1. Te (P3121): DFT-PBEsol (remark: doubtful: it relaxed to a cell whose proportions differ from the given one's by over 8%) unit-cell volume 96.27 Å³, number of atoms in the cell 3
2. Cd₂HfMg (P4/mmm, tetragonal): DFT-PBEsol unit-cell volume 81.14 Å³, number of atoms in the cell 4